DFT results

Within DFT (r2SCAN), GeIO₆Rb (P312) is found to have a clamped-ion dielectric permittivity ε(∞) of 2.87, an ionic contribution to the dielectric constant of 4.01, a refractive index n of 1.69, an optical birefringence of 0.226, an optical reflectivity at photon energies below Eg of 0.066 and an electronic polarizability of 12.9 Å³ per formula unit.